| Compound | Symmetry | Functional | Remark | Result |
|---|---|---|---|---|
| Na2LiAg3C6 | R32 | HSE06 | - | conventional cell volume (hexagonal axes) 737.0 Å³; number of atoms in the cell 36; volume per atom 20.47 Å³ |
| Ta4Nb3 intermetallic | P6/mmm, No. 191 | PET-OMAD-S (machine-learned potential) | - | conventional cell volume (7 atoms) 126.1 Å³ |
| Ga3Al2P4As | Cm, No. 8 | MACE-MPA-0 (machine-learned potential) | - | conventional cell volume 427.0 Å³; number of formula units Z 2 |
| Ba2BiTaO6 | Amm2 | MACE-MPA-0 (machine-learned potential) | - | conventional cell volume 346.8 Å³; number of formula units Z 2 |
| CoZn8 intermetallic | P-62m, No. 189 | PET-OMat-S (machine-learned potential) | - | conventional cell volume 129.7 Å³; number of atoms in the cell 9 |
| InAuSn | I4/mmm | MACE-MPA-0 (machine-learned potential) | - | conventional cell volume 289.9 Å³; number of atoms in the cell 12 |
| tin germanide (Sn3Ge2) | R-3m, No. 166 | optB88-vdW | - | conventional cell volume (hexagonal axes) 392.2 Å³; number of atoms in the cell 15 |
| MgZnO2 | P2/m | r2SCAN | - | conventional cell volume 82.96 Å³; number of formula units Z 2; volume per atom 10.37 Å³ |
| ThGeSe | I4/mmm | PBEsol | - | conventional cell volume 280.2 Å³; number of atoms in the cell 12; volume per atom 23.35 Å³ |
| Ru2PtAg | R3m | PBEsol | - | conventional cell volume (hexagonal axes) 174.8 Å³; number of atoms in the cell 12; volume per atom 14.57 Å³ |
| CsHgScCl6 | P312 | PET-OMat-S (machine-learned potential) | - | conventional cell volume (9 atoms) 316.4 Å³; volume per atom 35.15 Å³ |
| SiO2 | P1, No. 1 | non-SCC DFTB (tight binding) | - | conventional cell volume (Z = 4) 194.4 Å³ |
| YScPt intermetallic | Pnma, No. 62 | PBE | - | conventional cell volume 272.6 Å³; number of formula units Z 4 |
| vanadium tantalum oxide (VTaO4) | Cmmm, No. 65 | PBE | - | conventional cell volume (Z = 2) 135.4 Å³ |
| Al2BiSbTe4 | P2/m, No. 10 | TM | doubtful: it relaxed to a cell whose proportions differ from the given one's by over 8% | conventional cell volume 213.2 Å³; number of atoms in the cell 8 |
| palladium tin telluride (Pd4SnTe5) | C2/m, No. 12 | r2SCAN+rVV10 | - | conventional cell volume 498.0 Å³; number of formula units Z 2 |
| ErPdPb | P-62m | PBE | - | conventional cell volume 204.2 Å³; number of formula units Z 3; volume per atom 22.69 Å³ |
| nickel nitride (Ni4N) | R-3m, No. 166 | SevenNet-0 (machine-learned potential) | - | conventional cell volume (hexagonal axes) 147.9 Å³; number of formula units Z 3; volume per atom 9.862 Å³ |
| silver lead selenide (Ag2PbSe3) | Cmc2_1, No. 36 | MACE-MPA-0 (machine-learned potential) | - | conventional cell volume 711.5 Å³; number of atoms in the cell 24 |
| Mg2InPN4 | Pmn2_1, No. 31 | HSE06 | - | conventional cell volume (16 atoms) 189.6 Å³; volume per atom 11.85 Å³ |
| tin germanide (SnGe) | Imm2, No. 44 | PBEsol | - | conventional cell volume 456.8 Å³; number of atoms in the cell 16 |
| zirconium tantalum silicide (ZrTaSi) | Pnma, No. 62 | r2SCAN | - | conventional cell volume 215.2 Å³; number of atoms in the cell 12 |
| niobium tin sulfide (NbSn3S8) | P2/m, No. 10 | r2SCAN+D3(BJ) | - | conventional cell volume (Z = 1) 270.1 Å³; volume per atom 22.51 Å³ |
| K4H3I | Pm-3m, No. 221 | LDA | - | conventional cell volume 237.3 Å³; number of atoms in the cell 8; volume per atom 29.66 Å³ |